Computed values

According to DFT-PBEsol, orthorhombic B9Ce2Ga (No. 65) has a mean strength of the 4f shell's mixing over the 3 eV below the Fermi level of 90 meV.
At the DFT-PBEsol level, orthorhombic CCeRe2Si (No. 63) shows a mean strength of the 4f shell's mixing over the 3 eV below the Fermi level of 132 meV.
According to DFT-PBEsol, orthorhombic B12Ce3Ga2 (No. 65) has a mean strength of the 4f shell's mixing over the 3 eV below the Fermi level of 92 meV.